{"formula": "Hf₆FeSn₂", "sg": "P-62m, #189", "xc": "DFT-r2SCAN", "intraband plasma frequency [eV]": 3.76, "root-mean-square Fermi velocity [×10⁵ m/s]": 3.91, "product of electrical resistivity ρ and carrier mean free path λ [×10⁻¹⁶ Ω m²]": 14.7, "minimum unscreened plasma frequency [eV]": 1.99, "maximum Drude plasma frequency [eV]": 5.87, "ρ × λ (best axis) [×10⁻¹⁶ Ω m²]": 6.48}
{"formula": "Sr2ZnO3", "sg": "Pnma", "case": "Zn on Sr's site, site 4c at 0.22 0.25 0.95", "xc": "r2SCAN with HSE06 band edges", "ZPL (e⁻ capture at q = +1) [eV]": 3.60, "relaxation energy E_rel (electron capture, initial charge +1) [eV]": 0.81, "mean phonon energy ħω for electron capture at q = +1 [meV]": 48, "lower limit of the Huang-Rhys parameter for electron capture at q = +1": 16.8, "classical energy barrier to non-radiative electron capture by the defect in charge state +1 [eV]": 2.41, "Eem (radiative e⁻ capture, initial charge +1) [eV]": 2.79}
{"formula": "Bi₄(P₂Se₆)₃", "sg": "P-1, #2", "case": "Br on the Se site (Br_{Se}), site multiplicity 2, Wyckoff letter i, coordinates 0.17, 0.78, 0.3", "xc": "DFT-HSE06", "transition level (+/−) above Ev [eV]": 1.50, "transition level (+/−) below Ec [eV]": 0.54}
{"formula": "aluminum-oxygen glass (40 at.% Al and 60 at.% O)", "case": "S on the Al site (S_{Al}), site-averaged", "xc": "DFT-HSE06", "remark": "this method failed its lab check; a learned potential made the glass", "transition level (3+/+) above Ev [eV]": 1.51, "transition level (3+/+) below Ec [eV]": 3.95}
{"formula": "Ca₃Rh₄Ga₄", "sg": "I-43m, #217", "xc": "DFT-r2SCAN", "elastic stiffness C11 [GPa]": 154, "elastic stiffness C12 [GPa]": 75.3, "elastic stiffness C44 [GPa]": 35.3}
{"formula": "Cmcm HfSi₂ (010) on top of R3m GeTe (11-20)", "xc": "r2SCAN+rVV10", "remark": "this method failed a lab check: work of separation", "interface separation energy [J/m2]": 1.85}
{"formula": "MnNb₂Te₄", "sg": "C2/m, #12", "xc": "DFT-r2SCAN", "shortest Mn–Te distance [Å]": 2.76, "shortest Nb–Te distance [Å]": 2.77}
{"formula": "Ca₂Al₃Sn", "sg": "R-3m, #166", "case": "(10-17) surface plane", "xc": "DFT-r2SCAN", "E_vac − EF [eV]": 3.40}